Calculated properties

Formula	Space group	Functional	Result
BiCuYb	P6<sub>3</sub>mc	r²SCAN	worst-axis ρ<sub>0λ</sub> 108 ×10⁻¹⁶ Ω m²
SnZnIrCa	Cmc2<sub>1</sub>	r²SCAN	worst-axis ρ<sub>0λ</sub> 38.5 ×10⁻¹⁶ Ω m²
RhPtTe<sub>2</sub>	Amm2	r²SCAN	worst-axis ρ<sub>0λ</sub> 27.0 ×10⁻¹⁶ Ω m²
Ag5AuTe6	P-1	r2SCAN+rVV10	worst-axis ρ<sub>0λ</sub> 64.2 ×10⁻¹⁶ Ω m²
Bi<sub>2</sub>In<sub>3</sub>Mg<sub>4</sub>	P-1	r2SCAN+rVV10	worst-axis ρ<sub>0λ</sub> 18.7 ×10⁻¹⁶ Ω m²
AuNb<sub>3</sub>Ta<sub>2</sub>	P4/mmm	r²SCAN	worst-axis ρ<sub>0λ</sub> 15.2 ×10⁻¹⁶ Ω m²
AlPdNiMn	I-4m2	r²SCAN	worst-axis ρ<sub>0λ</sub> 12.5 ×10⁻¹⁶ Ω m²; current spin polarisation P 55 %
InZn<sub>3</sub>Hf<sub>2</sub>	Fmmm	r²SCAN	worst-axis ρ<sub>0λ</sub> 19.7 ×10⁻¹⁶ Ω m²
Au<sub>3</sub>Pt	C2/m	r²SCAN	worst-axis ρ<sub>0λ</sub> 11.8 ×10⁻¹⁶ Ω m²
RhDyGe<sub>2</sub>	Immm	r²SCAN	worst-axis ρ<sub>0λ</sub> 69.3 ×10⁻¹⁶ Ω m²
Ir<sub>2</sub>MgSr<sub>2</sub>	Immm	r²SCAN	worst-axis ρ<sub>0λ</sub> 34.7 ×10⁻¹⁶ Ω m²; current spin polarisation P 6 %
InLi<sub>8</sub>O<sub>6</sub>	R-3	r²SCAN	worst-axis ρ<sub>0λ</sub> 34.6 ×10⁻¹⁶ Ω m²; current spin polarisation P -100 %
AlEr<sub>2</sub>	Pnma	r²SCAN	worst-axis ρ<sub>0λ</sub> 30.0 ×10⁻¹⁶ Ω m²
AuSn	Fddd	r²SCAN	worst-axis ρ<sub>0λ</sub> 9.60 ×10⁻¹⁶ Ω m²
Pu<sub>7</sub>O<sub>12</sub>	R-3	r2SCAN+U	worst-axis ρ<sub>0λ</sub> 187 ×10⁻¹⁶ Ω m²; current spin polarisation P 100 %
Sn<sub>2</sub>Pd<sub>5</sub>Rh	Pbam	r²SCAN	worst-axis ρ<sub>0λ</sub> 18.3 ×10⁻¹⁶ Ω m²
MgPd3In3	R-3m	r²SCAN	worst-axis ρ<sub>0λ</sub> 10.2 ×10⁻¹⁶ Ω m²
tetragonal Ta<sub>5</sub>Si<sub>3</sub>	-	r²SCAN	worst-axis ρ<sub>0λ</sub> 28.2 ×10⁻¹⁶ Ω m²
Bi<sub>4</sub>CaSr	Pm	r2SCAN+rVV10	worst-axis ρ<sub>0λ</sub> 103 ×10⁻¹⁶ Ω m²
B33 PtHf	Cmcm	r²SCAN	worst-axis ρ<sub>0λ</sub> 20.9 ×10⁻¹⁶ Ω m²
LaIrGa2	P21/m	r²SCAN	worst-axis ρ<sub>0λ</sub> 23.0 ×10⁻¹⁶ Ω m²
SnPt<sub>2</sub>Si	Pmmn	r²SCAN	worst-axis ρ<sub>0λ</sub> 18.9 ×10⁻¹⁶ Ω m²
Y3Co8Al	R3m	r²SCAN	worst-axis ρ<sub>0λ</sub> 18.0 ×10⁻¹⁶ Ω m²; current spin polarisation P 38 %
Ir6Ga3Sn2B2	P-62m	r²SCAN	worst-axis ρ<sub>0λ</sub> 32.5 ×10⁻¹⁶ Ω m²